{"formula": "LaY2Sb", "sg": "Cmcm", "xc": "r2SCAN+rVV10", "magnetisation μ_0M [T]": 0.18, "spin polarisation P(E_F) [%]": 48}
{"formula": "monoclinic rubidium iron chromium sulfide (RbFeCrS3)", "sg": "P2_1/m, No. 11", "xc": "r2SCAN", "magnetisation μ_0M [T]": 0.088, "spin polarisation P(E_F) [%]": -100}